DFT results

compound; space group; functional; result
CrCu2S4; P-42m; r2SCAN+rVV10; cell volume (7 atoms) 138.9 Å³
Ba3WO3N2; I4cm; r2SCAN+rVV10; cell volume (Z = 4) 656.6 Å³
Ti2InS; R3m; BEEF-vdW; "cell volume (hexagonal axes) 216.4 Å³; number of atoms in the cell 12"
In3AlN4; P-6m2; PBE+D3(BJ); "cell volume 148.1 Å³; number of formula units Z 1"